First-principles data

compound & symmetry & theory & result \\
\hline
Ti2WRh9 & P4/mmm & r2SCAN & resistivity times mean free path along worst axis 11.4 ×10⁻¹⁶ Ω m² \\
Ba3 La2 Pu1 Te6 & C2/m & r²SCAN+rVV10 & resistivity times mean free path along worst axis 35.1 ×10⁻¹⁶ Ω m²; spin polarisation of current -10 % \\
C6 Ta1 Ti5 & C2/m & r2SCAN & resistivity times mean free path along worst axis 15.8 ×10⁻¹⁶ Ω m² \\
Al3 Gd3 Ge2 Os1 & P-62m & r2SCAN & resistivity times mean free path along worst axis 47.9 ×10⁻¹⁶ Ω m²; spin polarisation of current 26 % \\
ZrNb2Te6 & C2/m & r²SCAN+rVV10 & resistivity times mean free path along worst axis 195 ×10⁻¹⁶ Ω m² \\
Sr2AgSi3 & Fmmm & r2SCAN & resistivity times mean free path along worst axis 161 ×10⁻¹⁶ Ω m² \\
Ga1 P2 Se3 Y6 & C2/m & r2SCAN & resistivity times mean free path along worst axis 38.5 ×10⁻¹⁶ Ω m² \\
Ag1 Au2 Ca2 Zn1 & Ibam & r2SCAN & resistivity times mean free path along worst axis 29.8 ×10⁻¹⁶ Ω m² \\
Al4 Pd4 Sc3 & Immm & r2SCAN & resistivity times mean free path along worst axis 20.6 ×10⁻¹⁶ Ω m² \\
Al2 Au7 Cu1 & I4/mmm & r2SCAN & resistivity times mean free path along worst axis 10.9 ×10⁻¹⁶ Ω m² \\
Ti3MoSn2 & Cmmm & r2SCAN & resistivity times mean free path along worst axis 28.1 ×10⁻¹⁶ Ω m² \\
Pd12 Ti3 V1 & P4/mmm & r2SCAN & resistivity times mean free path along worst axis 54.3 ×10⁻¹⁶ Ω m²; spin polarisation of current 5 % \\
Ga10 Ni1 Sr3 & Pmmm & r2SCAN & resistivity times mean free path along worst axis 43.7 ×10⁻¹⁶ Ω m² \\
Y2Au2Al3 & C2/m & r2SCAN & resistivity times mean free path along worst axis 35.6 ×10⁻¹⁶ Ω m² \\
Ca2 O4 Ru1 & I4/mmm & r2SCAN & resistivity times mean free path along worst axis 206 ×10⁻¹⁶ Ω m²; spin polarisation of current -100 % \\
Ca1 Cu2 Zr1 & P4/mmm & r2SCAN & resistivity times mean free path along worst axis 39.1 ×10⁻¹⁶ Ω m² \\